Q: What does HSE06 give for MgPt2Si (I4/mmm) (on the lattice of MgPt2Ga)?
A: The calculated band gap is 0.0 eV.

Q: What does r²SCAN give for CoIr3 (Pmm2)?
A: The mean interband ε2 from 800 to 2500 nm is 65.

Task: estimate the r²SCAN result for Rh3ZnGa2 (P-3m1).
Answer: unscreened plasma energy of free electrons 5.08 eV, least unscreened plasma energy over polarisations 4.70 eV, lowest plasmon 19.17 eV, sunlight absorbed by an opaque piece 46 %, daylight through a 10 nm film 26 % and width of hyperbolic range 0.00 eV

Task: estimate the r2SCAN + spin-orbit coupling result for hole carriers in LuBiO3 (Pnma).
Answer: Seebeck coefficient at 600 K (doping 1e+18 per cm³) 680 μV/K, Seebeck coefficient at 600 K (doping 1e+19 per cm³) 483 μV/K, Seebeck coefficient at 600 K (doping 1e+20 per cm³) 290 μV/K and Seebeck coefficient at 600 K (doping 1e+21 per cm³) 132 μV/K

Q: What does PET-OMAD-S (machine-learned potential) give for HfNi5 (Cmmm) ((100) plane strained biaxially by +3%, remaining dimensions unchanged)?
A: The lowest optical phonon at the zone centre (negative if imaginary) is 119.3 cm⁻¹.

Task: estimate the r²SCAN result for Ti3Zn2Al (P4/mmm).
Answer: nearest neighbours (Ti–Zn) 2.78 Å and nearest neighbours (Al–Al) 2.80 Å

Task: estimate the r²SCAN result for PdTa2O6 (Cmmm).
Answer: reflectance at 589 nm 14.06 %, refractive index at 589 nm 2.074, extinction coefficient at 589 nm 0.452, refractive index at 193 nm 1.722 and extinction coefficient at 193 nm 1.193

Q: What does r2SCAN+rVV10 with dielectric-dependent hybrid r2SCAN band edges give for F-43m GaSb(110) on F-43m CuI(110) (remark: not checked against measurements)?
A: The valence offset (film less substrate) is 1.08 eV and the conduction offset (film less substrate) is -1.28 eV.

Task: estimate the r2SCAN+SOC result for Au2CuSn3 (C2/m).
Answer: density of states within about 0.4 eV of the Fermi level 0.352 states/eV per atom

Task: estimate the r2SCAN+rVV10 result for C14H16N2O2S4 (P21/c).
Answer: energy above hull 204 meV/atom, cohesive energy 4.66 eV/atom and density 1.60 g/cm³

Task: estimate the SOGGA result for Pb2Si2CGe3 (Cmm2).
Answer: volume 22 Å³/atom

Task: estimate the PBEsol result for HfPtNiZn (F-43m) (+1% (111) biaxial strain).
Answer: volume 15 Å³/atom

Q: What does r²SCAN give for Ti3InCN (P-3m1)?
A: The bulk modulus is 169 GPa.

Q: What does r²SCAN give for LaHgAl (C2/m)?
A: The volume is 25 Å³/atom.

Task: estimate the PBEsol result for CdHg3Se3Te (Amm2).
Answer: bulk modulus 49 GPa

Task: estimate the r2SCAN + spin-orbit coupling result for cesium hexachlorocerate(IV) (P-3m1).
Answer: undoped conductivity over relaxation time (a, 900 K) 0.00015 ×10¹⁸ per Ω m s and undoped conductivity over relaxation time (c, 900 K) 0.00012 ×10¹⁸ per Ω m s

Task: estimate the r2SCAN+D4 result for ScAsTe (P4/nmm).
Answer: volume 22 Å³/atom

Q: What does r²SCAN give for Ni3Cu2Be4In (P4/nmm)?
A: The volume is 11 Å³/atom.

Q: What does r²SCAN give for a random substitutional alloy of Sc0.5Lu1.5O3 (Ia-3)?
A: The volume is 13 Å³/atom.

Q: What does r2SCAN+rVV10 give for Lu2PSe (I41/amd)?
A: The bulk modulus is 96 GPa.

Q: What does r2SCAN + spin-orbit coupling give for hole carriers in MgGaAlTeSe3 (P1)?
A: The Seebeck coefficient at 300 K (doping 1e+18 per cm³) is 606 μV/K, the Seebeck coefficient at 300 K (doping 1e+19 per cm³) is 410 μV/K, the Seebeck coefficient at 300 K (doping 1e+20 per cm³) is 232 μV/K and the Seebeck coefficient at 300 K (doping 1e+21 per cm³) is 94 μV/K.

Task: estimate the r2SCAN+rVV10 result for Cs3CeSc2Te6 (C2/m).
Answer: electron density of states mass 1.6 m_e, effective density of conduction states at 300 K 5.1e+19 per cm³, distance to the next conduction band of its spin 0.07 eV, hole density of states mass 18 m_e, effective density of valence states at 300 K 2e+21 per cm³ and distance to the next valence band of its spin 0.64 eV

Task: estimate the r²SCAN result for Cd2GeTe4 (I-4).
Answer: bulk modulus 28 GPa

Task: estimate the r²SCAN result for La3InCrS7 (P1).
Answer: rms displacement along one axis at 298 K (La) 0.101 Å, rms displacement along one axis at 298 K (In) 0.106 Å, rms displacement along one axis at 298 K (Cr) 0.105 Å and rms displacement along one axis at 298 K (S) 0.104 Å